DFT results

[r2SCAN+rVV10 shifted to the HSE06 gap] BaPbMnSe3 (Cmcm): refractive index n (λ → ∞) = 2.69, ε_∞ = 7.23, real part of the complex refractive index at 589 nm = 3.00, double refraction at long wavelengths = 0.140, refractive-index anisotropy at 589 nm = 0.344, threshold energy for direct absorption of 1 per micrometer = 2.21 eV
[r2SCAN+rVV10 shifted to the HSE06 gap] C12H8Cl2N4Ni (Fdd2): refractive index n (λ → ∞) = 1.82, ε_∞ = 3.31, real part of the complex refractive index at 589 nm = 1.86, double refraction at long wavelengths = 0.337, refractive-index anisotropy at 589 nm = 0.376, V_d = 24
[r2SCAN+rVV10 shifted to the HSE06 gap] TlHg2TcCl8 (P-1): refractive index n (λ → ∞) = 2.25, ε_∞ = 5.05, double refraction at long wavelengths = 0.558, refractive-index anisotropy at 589 nm = 0.788, threshold energy for direct absorption of 1 per micrometer = 1.97 eV
[r2SCAN shifted to the HSE06 gap] Na3Rh3TiS8 (R-3m): refractive index n (λ → ∞) = 2.93, ε_∞ = 8.58, real part of the complex refractive index at 589 nm = 4.09, double refraction at long wavelengths = 0.605, refractive-index anisotropy at 589 nm = 1.796, threshold energy for direct absorption of 1 per micrometer = 2.01 eV
[r2SCAN+rVV10 shifted to the HSE06 gap] ordered Rb0.5Li0.5AlCl4 (R-3): refractive index n (λ → ∞) = 1.66, ε_∞ = 2.77, real part of the complex refractive index at 589 nm = 1.68, double refraction at long wavelengths = 0.007, refractive-index anisotropy at 589 nm = 0.008, V_d = 52
[r2SCAN+rVV10 shifted to the HSE06 gap] Tl2CeBiS4 (P2/m): refractive index n (λ → ∞) = 2.78, ε_∞ = 7.72, real part of the complex refractive index at 589 nm = 2.88, double refraction at long wavelengths = 0.066, refractive-index anisotropy at 589 nm = 0.040, threshold energy for direct absorption of 1 per micrometer = 1.73 eV
[r2SCAN shifted to the HSE06 gap+SOC] RbTlB2Cl8 (P-3): refractive index n (λ → ∞) = 1.72, ε_∞ = 2.97, real part of the complex refractive index at 589 nm = 1.75, double refraction at long wavelengths = 0.010, refractive-index anisotropy at 589 nm = 0.012, V_d = 40
[r2SCAN shifted to the HSE06 gap] Zn3CrN4 (Pmn21): refractive index n (λ → ∞) = 2.89, ε_∞ = 8.33, real part of the complex refractive index at 589 nm = 3.30, double refraction at long wavelengths = 0.085, refractive-index anisotropy at 589 nm = 0.141, threshold energy for direct absorption of 1 per micrometer = 2.61 eV
[r2SCAN+rVV10 shifted to the HSE06 gap] C20H20S4Sn (I-4): refractive index n (λ → ∞) = 1.84, ε_∞ = 3.38, real part of the complex refractive index at 589 nm = 1.89, double refraction at long wavelengths = 0.132, refractive-index anisotropy at 589 nm = 0.146, V_d = 24
[r2SCAN shifted to the HSE06 gap] LaCuSnS3 (Pnma): refractive index n (λ → ∞) = 3.06, ε_∞ = 9.34, real part of the complex refractive index at 589 nm = 3.50, double refraction at long wavelengths = 0.112, refractive-index anisotropy at 589 nm = 0.321, threshold energy for direct absorption of 1 per micrometer = 1.75 eV
[r2SCAN shifted to the HSE06 gap] NaGaUO5 (C2/c): refractive index n (λ → ∞) = 1.92, ε_∞ = 3.68, real part of the complex refractive index at 589 nm = 1.97, double refraction at long wavelengths = 0.034, refractive-index anisotropy at 589 nm = 0.044, V_d = 25
[r2SCAN shifted to the HSE06 gap] Ba9Y2Si6O24 (R-3): refractive index n (λ → ∞) = 1.77, ε_∞ = 3.14, real part of the complex refractive index at 589 nm = 1.79, double refraction at long wavelengths = 0.020, refractive-index anisotropy at 589 nm = 0.021, V_d = 53
[r2SCAN+U shifted to the HSE06 gap] MgFeGaO4 (Imma): refractive index n (λ → ∞) = 1.93, ε_∞ = 3.72, real part of the complex refractive index at 589 nm = 1.98, double refraction at long wavelengths = 0.046, refractive-index anisotropy at 589 nm = 0.059, V_d = 26
[r2SCAN+rVV10 shifted to the HSE06 gap] C12H12CuN2O6S (C2/c): refractive index n (λ → ∞) = 1.77, ε_∞ = 3.13, real part of the complex refractive index at 589 nm = 1.81, double refraction at long wavelengths = 0.404, refractive-index anisotropy at 589 nm = 0.460, V_d = 23
[r2SCAN+rVV10 shifted to the HSE06 gap] C5H12ClN (P21/c): refractive index n (λ → ∞) = 1.63, ε_∞ = 2.67, real part of the complex refractive index at 589 nm = 1.65, double refraction at long wavelengths = 0.106, refractive-index anisotropy at 589 nm = 0.117, V_d = 43
[r2SCAN shifted to the HSE06 gap] Sr3Y(BO3)3 (R-3): refractive index n (λ → ∞) = 1.71, ε_∞ = 2.93, real part of the complex refractive index at 589 nm = 1.73, double refraction at long wavelengths = 0.013, refractive-index anisotropy at 589 nm = 0.013, V_d = 62
[r2SCAN shifted to the HSE06 gap] RaMnS3 (P63/mmc): refractive index n (λ → ∞) = 3.00, ε_∞ = 9.01, real part of the complex refractive index at 589 nm = 3.62, double refraction at long wavelengths = 0.331, refractive-index anisotropy at 589 nm = 1.061, threshold energy for direct absorption of 1 per micrometer = 1.30 eV
[r2SCAN+U shifted to the HSE06 gap] Ba4SrMn2O9 (P321): refractive index n (λ → ∞) = 2.08, ε_∞ = 4.33, real part of the complex refractive index at 589 nm = 2.15, double refraction at long wavelengths = 0.067, refractive-index anisotropy at 589 nm = 0.082, V_d = 21
[r2SCAN+U+rVV10 shifted to the HSE06 gap] Rb2CoBr4 (Pnma): refractive index n (λ → ∞) = 1.71, ε_∞ = 2.93, real part of the complex refractive index at 589 nm = 1.74, double refraction at long wavelengths = 0.019, refractive-index anisotropy at 589 nm = 0.020, V_d = 31
[r2SCAN shifted to the HSE06 gap] CaMgZn2H8 (P-3): refractive index n (λ → ∞) = 1.94, ε_∞ = 3.78, real part of the complex refractive index at 589 nm = 2.01, double refraction at long wavelengths = 0.036, refractive-index anisotropy at 589 nm = 0.045, V_d = 21
[r2SCAN+U shifted to the HSE06 gap] MgMn2(BO3)2 (R-3): refractive index n (λ → ∞) = 1.77, ε_∞ = 3.15, real part of the complex refractive index at 589 nm = 1.80, double refraction at long wavelengths = 0.083, refractive-index anisotropy at 589 nm = 0.088, V_d = 51
[r2SCAN+rVV10 shifted to the HSE06 gap] Ba8As5H (I-4): refractive index n (λ → ∞) = 2.85, ε_∞ = 8.13, real part of the complex refractive index at 589 nm = 3.83, double refraction at long wavelengths = 0.119, refractive-index anisotropy at 589 nm = 0.642, threshold energy for direct absorption of 1 per micrometer = 1.85 eV
[r2SCAN+U shifted to the HSE06 gap] UMoO5 (C2/c): refractive index n (λ → ∞) = 3.40, ε_∞ = 11.6, real part of the complex refractive index at 589 nm = 1.93, double refraction at long wavelengths = 1.649, refractive-index anisotropy at 589 nm = 1.970, threshold energy for direct absorption of 1 per micrometer = 0.75 eV
[r2SCAN+rVV10 shifted to the HSE06 gap] Rb2HCl (R-3m): refractive index n (λ → ∞) = 1.57, ε_∞ = 2.47, real part of the complex refractive index at 589 nm = 1.60, double refraction at long wavelengths = 0.003, refractive-index anisotropy at 589 nm = 0.002, V_d = 29